First-principles data

monoclinic Hg₂Mn₃O₈ (space group C2/m) by WC -> unit cell volume (26 atoms) 297.5 Å³
MnNi (space group P4/mmm) by r2SCAN+rVV10 -> conventional cell volume (2 atoms) 24.62 Å³
monoclinic EuFe₂(SeO₃)₄ (space group P2/m) by r2SCAN+U -> volume of the unit cell (Z = 1) 268.1 Å³
orthorhombic Sc₄ZrN₅ (space group Immm) by r2SCAN meta-GGA -> unit cell volume (Z = 2) 229.9 Å³
tetragonal magnesium boron nitride (space group P4/mmm) by DFT-LDA -> volume of the conventional unit cell (7 atoms) 73.58 Å³, volume per atom 10.51 Å³
rhombohedral AuAlI₄ (space group R3̄m) by PBE+D3(BJ) -> unit-cell volume (hexagonal axes, Z = 3) 558.4 Å³
BiOF (space group R-3m) by rev-vdW-DF2 -> cell volume (hexagonal axes) 288.8 Å³, number of atoms in the cell 18
tetragonal Fe₈SbAs₃ (space group I4mm) by r2SCAN meta-GGA -> unit cell volume 352.0 Å³, number of formula units Z 2
monoclinic In₄N₃P (space group Pm) by r2SCAN meta-GGA -> conventional cell volume (8 atoms) 142.3 Å³
monoclinic Ti₄C₂O (space group C2/m) by r2SCAN meta-GGA -> volume of the unit cell (14 atoms) 158.5 Å³
C40 chromium disilicide (space group P6₂22) by r2SCAN meta-GGA -> volume of the conventional unit cell (9 atoms) 104.0 Å³
orthorhombic SrLa₄Al₄TiO₁₅ (space group Cmmm) by r2SCAN meta-GGA -> cell volume V (50 atoms) 554.0 Å³, volume per atom 11.08 Å³